At the r2SCAN with HSE06 band edges level, Si vacancy in Ca2Mg2GeSi (space group P4mm) (in the growth that favours it most) (remark: further charges may be stable) shows an E_form at the VBM (q = +2) of 0.93 eV, an E_form at the VBM (q = +1) of 1.38 eV and an E_form at the VBM (q = 0) of 1.87 eV.
According to r2SCAN with HSE06 band edges, an Y self-interstitial in Ba1 O4 Y2 (space group Pnma, #62) (in the growth environment that most promotes this defect) has an E_form at the VBM (q = +3) of -5.98 eV and an E_form at the VBM (q = +1) of 2.77 eV.
At the r2SCAN+rVV10 with HSE06 band edges level, Se vacancy in YScSe3 (space group C2/m) (site 4i at 0.25 0 0.74, in the growth that favours it most) (remark: further charges may be stable) shows an E_form at the VBM (q = +2) of -0.20 eV, an E_form at the VBM (q = +1) of 1.19 eV and an E_form at the VBM (q = 0) of 2.62 eV.
According to r2SCAN with HSE06 band edges, a Ca self-interstitial in Ca2 N2 Zn1 (space group I4/mmm, #139) (in the growth environment that most promotes this defect) (remark: further charges may be stable) has an E_form at the VBM (q = +2) of 1.69 eV, an E_form at the VBM (q = +1) of 2.37 eV and an E_form at the VBM (q = 0) of 3.84 eV.
At the r2SCAN with HSE06 band edges level, a Cl atom occupying a S lattice site in Mg1 S4 Sc2 (space group Fd-3m, #227) (in the growth environment that most promotes this defect) shows an E_form at the VBM (q = +1) of -1.69 eV and an E_form at the VBM (q = 0) of 0.90 eV.
At the r2SCAN with HSE06 band edges level, Al on Mg's site in Mg4TiN4 (space group P-1) (site 2i at 0.25 0.74 0.5, in the growth that favours it most) shows an E_form at the VBM (q = +1) of -1.67 eV and an E_form at the VBM (q = 0) of 1.07 eV.
At the r2SCAN with HSE06 band edges level, antisite Al on the P sublattice in Al2 Ca3 P4 (space group C2/c, #15) (at (0.11, 0.33, 0.48), Wyckoff 8f, defect E_form minimized over allowed chemical potentials) (remark: further charges may be stable) shows an E_form at the VBM (q = +4) of 0.64 eV, an E_form at the VBM (q = +3) of 0.82 eV, an E_form at the VBM (q = +2) of 1.34 eV, an E_form at the VBM (q = +1) of 1.75 eV, an E_form at the VBM (q = 0) of 2.33 eV and an E_form at the VBM (q = -1) of 3.31 eV.
According to r2SCAN with HSE06 band edges, a Cs self-interstitial in Cd1 Cs1 O9 P3 (space group Pnma, #62) (in the growth environment that most promotes this defect) (remark: further charges may be stable) has an E_form at the VBM (q = +1) of -2.74 eV.
According to r2SCAN with HSE06 band edges, a Fe atom occupying a vanadium lattice site in β-AgVO3 (space group Cm, #8) (Wyckoff position 2a at (0.42, 0, 0.64), chemical potentials set by the host's decomposition phases) (remark: further charges may be stable) has an E_form at the VBM (q = +3) of 2.25 eV, an E_form at the VBM (q = 0) of 1.61 eV, an E_form at the VBM (q = -1) of 3.01 eV and an E_form at the VBM (q = -2) of 4.93 eV.
At the r2SCAN with HSE06 band edges level, a Ge self-interstitial in ordered Sn0.5Ge0.5O2 (space group Cmmm, #65) (in the growth environment that most promotes this defect) (remark: further charges may be stable) shows an E_form at the VBM (q = +4) of -5.46 eV, an E_form at the VBM (q = +3) of -2.49 eV, an E_form at the VBM (q = +2) of -0.95 eV, an E_form at the VBM (q = +1) of 1.94 eV and an E_form at the VBM (q = 0) of 4.89 eV.
At the r2SCAN with HSE06 band edges level, an O self-interstitial in alpha-Y2TiO5 (in the growth environment that most promotes this defect) (remark: further charges may be stable) shows an E_form at the VBM (q = +1) of 1.41 eV, an E_form at the VBM (q = 0) of 1.60 eV and an E_form at the VBM (q = -2) of 6.52 eV.
At the r2SCAN with HSE06 band edges level, an Al atom occupying a Ge lattice site in Ag2 Ge1 Hg1 S4 (space group I-42m, #121) (in the growth environment that most promotes this defect) (remark: further charges may be stable) shows an E_form at the VBM (q = +2) of 1.27 eV, an E_form at the VBM (q = +1) of 1.02 eV and an E_form at the VBM (q = -1) of 1.12 eV.
According to r2SCAN with HSE06 band edges, the H interstitial in O4 Pb3 (space group P42/mbc, #135) (assuming phase equilibrium with the bulk decomposition products) has an E_form at the VBM (q = +1) of -0.58 eV and an E_form at the VBM (q = -1) of 2.64 eV.
At the r2SCAN+rVV10 with HSE06 band edges level, Cd vacancy in Cu2CdGeTe3S (space group Cm) (in the growth that favours it most) shows an E_form at the VBM (q = 0) of 1.21 eV, an E_form at the VBM (q = -1) of 1.24 eV and an E_form at the VBM (q = -2) of 1.35 eV.
According to r2SCAN+rVV10 with HSE06 band edges, a Br self-interstitial in Br1 O1 Pr1 (space group P4/nmm, #129) (in the growth environment that most promotes this defect) has an E_form at the VBM (q = +1) of 2.98 eV, an E_form at the VBM (q = 0) of 4.84 eV and an E_form at the VBM (q = -1) of 6.98 eV.
According to r2SCAN with HSE06 band edges, a C atom occupying an O lattice site in PbFCl-type NdOCl (in the growth environment that most promotes this defect) (remark: further charges may be stable) has an E_form at the VBM (q = +4) of -7.07 eV, an E_form at the VBM (q = +3) of -4.96 eV, an E_form at the VBM (q = +2) of -2.64 eV, an E_form at the VBM (q = +1) of 0.26 eV, an E_form at the VBM (q = 0) of 3.64 eV and an E_form at the VBM (q = -1) of 7.09 eV.